{"compound": "TaOI₃ (tantalum oxytriiodide)", "space_group": "C2/m, No. 12", "method": "r²SCAN+rVV10", "static relative permittivity": 24}